Computed values

formula & space group & theory & result \\
\hline
La$_{2}$GeI$_{2}$ & P$\bar{3}$m1 & r2SCAN+D4 & magnetic moment 0.00 μB per formula unit \\
NaSbSe$_{2}$ & Fd$\bar{3}$m & r2SCAN+rVV10 & net magnetisation per formula unit 0.00 μ_B \\